Calculated properties

compound, symmetry, system, method, remark, result
rhombohedral Pu₂BrF₄, R3̄m, -, r2SCAN+U, -, Pu 6d electron count per atom (filled states) 0.9; occupied Pu 6d band center relative to the Fermi level -7.67 eV; Pu 5f electron count per atom (filled states) 5.6; occupied Pu 5f band center relative to the Fermi level -1.40 eV; Br 4p electron count per atom (filled states) 5.3; occupied Br 4p band center relative to the Fermi level -5.32 eV
monoclinic Sr₂Rh₂Ga₃, C2/m, -, DFT (r2SCAN), -, strontium 4d density of states at the Fermi energy per eV per strontium atom 0.28; rhodium 4d density of states at the Fermi energy per eV per rhodium atom 0.35; gallium 4s density of states at the Fermi energy per eV per gallium atom 0.038; gallium 4p density of states at the Fermi energy per eV per gallium atom 0.36
Y2Ni2Pt, Immm, -, DFT (r2SCAN), -, "lightness in the CIE L*a*b* color space 79; CIELAB a* (+ red, − green) 1; color parameter b* -2; C* 2"
orthorhombic KTb₂CuS₄, Cmcm, -, DFT (r2SCAN), -, E_f -1.93 eV atom⁻¹
orthorhombic MgInGa₄, Immm, -, DFT (r2SCAN), -, volume-normalized absorption cross section of a small nanosphere in water (400–700 nm) 5.0 μm²/μm³; volume-normalized absorption cross section of a small nanosphere in water (700–1350 nm) 2.6 μm²/μm³
C4H3KO4, Pbcm, -, r2SCAN+rVV10 shifted to the HSE06 gap, -, direct absorption edge (α = 1 μm⁻¹) 4.87 eV; theoretical onset energy in excess of the band gap Eg 0.15 eV; direct absorption edge (α = 10 μm⁻¹) 5.30 eV; direct optical absorption coefficient α at λ = 589 nm 0.00 per μm; ideal solar conversion efficiency of a 0.5 micron thick PV cell without phonon-assisted absorption 0.0 %
NiMgV₂O₇, P2₁/c, randomly substituted solid solution, r2SCAN+U, -, volumetric mass density 3.89 g/cm^3; excess volume relative to Vegard's law -0.1 %
wurtsalt ZnZrN₂, P3m1, -, Boltzmann equation in r2SCAN, -, "ratio of coherence conductivity κc to total lattice thermal conductivity κL at room temperature (BTE with the r2SCAN functional) 2.97 %; anisotropy factor κ_lat(max)/κ_lat(min) at room temperature from the BTE with the r2SCAN meta-GGA 1.11; lattice contribution to the thermal conductivity along the least conducting axis at room temperature, calculated by solving the BTE with the r²SCAN functional 7.46 W m-1 K-1; mean phonon Γ/ω at room temperature (r2SCAN BTE) 3.40 %; r2SCAN BTE lattice thermal conductivity at room temperature, averaged over x, y and z 8.02 W m-1 K-1"
LaScIrO6, P-31c, -, DFT (r2SCAN), -, band gap pressure coefficient -4.1 meV/GPa; theoretical volume deformation potential of the band gap aV 0.54 eV; theoretical direct-gap volume deformation potential aV 0.76 eV; logarithmic volume derivative of the magnetic moment 0.09; hydrostatic bulk modulus 133 GPa
tetragonal Fe₆CoGe, P4/mmm, -, DFT (r2SCAN), -, Ge 4p electron count per atom (filled states) 3.4; occupied Ge 4p band center relative to the Fermi level -4.61 eV
orthorhombic InAl₂NP₂, Imm2, "neutral indium vacancy, 30-atom cell", DFT (LDA), "doubtful: the moment doesn't fit the electron count, so bands are partly filled on this k-mesh", total magnetic moment per cell 0.845 μB; max. atomic spin moment ms 0.166 μB
orthorhombic Ga₅As₃S₃, Pmm2, -, HSE06 with spin–orbit coupling, -, Seebeck coefficient at zero doping and T = 900 K -172 μV/K